According to r2SCAN+rVV10, PbSn7S8 in R3 has a cell volume V (hexagonal axes) of 1270 Å³ and a number of atoms in the cell of 48. According to r2SCAN+D3(BJ), AgNSe₂ in Imm2 has a conventional cell volume of 159.8 Å³ and a number of atoms in the cell of 8.